First-principles data

LuInGa2N4 (I-4); r2SCAN meta-GGA; lowest optical phonon at the zone centre (negative if imaginary) 135.8 cm⁻¹; mean electronic relative permittivity 6.183; long-wavelength refractive index (mean over directions) 2.487; birefringence (extraordinary less ordinary index) -0.037
K2RbBiF6 (R3), +3% biaxial strain in the (11-20) plane, other dimensions held; DFT (PBEsol); lowest optical phonon at the zone centre (negative if imaginary) 67.67 cm⁻¹; mean electronic relative permittivity 2.135; long-wavelength refractive index (mean over directions) 1.461
L12 Pt3V; BEEF-vdW; lowest optical phonon at the zone centre (negative if imaginary) 105.7 cm⁻¹
TiNbVW (F-43m), -1.5% biaxial strain in the (001) plane; PET-OMAD-S (machine-learned potential); lowest optical phonon at the zone centre (negative if imaginary) 147.1 cm⁻¹
Mo3Ni2 (C2/m), on the lattice of Fe3Ni2; PET-OMat-S (machine-learned potential); lowest optical phonon at the zone centre (negative if imaginary) 131.2 cm⁻¹
NaAlSe2 (I4/mcm); DFT (PBEsol); lowest optical phonon at the zone centre (negative if imaginary) 70.59 cm⁻¹; mean lattice thermal conductivity at 300 K 1.800 W/(m K); lattice thermal conductivity across the c axis at 300 K 0.811 W/(m K); lattice thermal conductivity along the c axis at 300 K 3.777 W/(m K); mean lattice thermal conductivity at 300 K with a single isotope of each element 1.817 W/(m K)
CrHf2Mn3 (R-3m), +1.5% [1-100] uniaxial strain; r2SCAN meta-GGA (remark: doubtful); lowest optical phonon at the zone centre (negative if imaginary) 133.6 cm⁻¹
Bi2O2Te (I4/mmm); r2SCAN meta-GGA; lowest optical phonon at the zone centre (negative if imaginary) 20.52 cm⁻¹
LiO4RbZn3 (Cm); r2SCAN meta-GGA; lowest optical phonon at the zone centre (negative if imaginary) 95.32 cm⁻¹
BiAsSe3 (R3m), at 3 GPa; rVV10; lowest optical phonon at the zone centre (negative if imaginary) 50.02 cm⁻¹
O6PbSW (P3); DFT (PBEsol); lowest optical phonon at the zone centre (negative if imaginary) 72.39 cm⁻¹; mean electronic relative permittivity 4.323; long-wavelength refractive index (mean over directions) 2.079; birefringence (extraordinary less ordinary index) -0.260
CoP (I41md); DFT (PBEsol); lowest optical phonon at the zone centre (negative if imaginary) 118.4 cm⁻¹
N2OSi2 (Cmc21), -0.5% [001] uniaxial strain; DFT (PBEsol); lowest optical phonon at the zone centre (negative if imaginary) 179.9 cm⁻¹; mean lattice thermal conductivity at 300 K 76.56 W/(m K); mean lattice thermal conductivity at 300 K with a single isotope of each element 77.72 W/(m K)
AgFe2IO6 (R3); HSE06 hybrid DFT; lowest optical phonon at the zone centre (negative if imaginary) 82.23 cm⁻¹
Cu3SbTe4 (I-42m); PET-OMAD-S (machine-learned potential) (remark: metallic, and in good metals electrons carry most of the heat; the lattice part leaves out scattering by electrons, so may be too high); lowest optical phonon at the zone centre (negative if imaginary) 51.39 cm⁻¹; mean lattice thermal conductivity at 300 K 3.066 W/(m K); lattice thermal conductivity across the c axis at 300 K 3.290 W/(m K); lattice thermal conductivity along the c axis at 300 K 2.616 W/(m K); mean lattice thermal conductivity at 300 K with a single isotope of each element 3.096 W/(m K) [measured: Cu3SbTe4 (phase not stated): thermal conductivity 5 W/(m K) (300 K)]
NbO4Sc (Cmc21), (001) in-plane biaxial strain of +0.8%; r2SCAN meta-GGA; lowest optical phonon at the zone centre (negative if imaginary) 39.69 cm⁻¹
Se5Sn3Te (R3), (0001) in-plane biaxial strain of +0.75%; DFT-LDA; lowest optical phonon at the zone centre (negative if imaginary) 56.35 cm⁻¹
Au2TeY2 (P-6m2); MACE-MPA-0 (machine-learned potential); lowest optical phonon at the zone centre (negative if imaginary) 37.96 cm⁻¹
Be2STe3Zn2 (Pmm2); BLYP+D4; lowest optical phonon at the zone centre (negative if imaginary) 47.49 cm⁻¹; mean electronic relative permittivity 7.474; long-wavelength refractive index (mean over directions) 2.734
Ca8Cu3Ag (P422); DFT (PBEsol); lowest optical phonon at the zone centre (negative if imaginary) -62.86 cm⁻¹
NbTaC (P21/m); DFT (PBEsol); lowest optical phonon at the zone centre (negative if imaginary) 135.9 cm⁻¹; electron-phonon coupling constant λ 0.191; electrons' mean free path at 300 K 14.02 nm
MgPb4Se2Te3 (R3m); GFN1-xTB (tight binding); lowest optical phonon at the zone centre (negative if imaginary) 41.18 cm⁻¹
antifluorite Li2Te, (001) in-plane biaxial strain of -1%; PBEsol+D3(BJ); lowest optical phonon at the zone centre (negative if imaginary) 297.5 cm⁻¹
BiCu2O6Y (R3); r2SCAN meta-GGA (remark: doubtful); lowest optical phonon at the zone centre (negative if imaginary) 111.2 cm⁻¹